DFT results

Compound & Symmetry & Method & Remark & Highest Γ-point phonon frequency [cm-1] \\
\hline
Ba₂AuSe & Pmmn & r2SCAN+rVV10 & without LO-TO splitting & 124 \\
MnAlSbS & R3m & PET-OMat-S (machine-learned potential) & not the ground state; without LO-TO splitting & 374 \\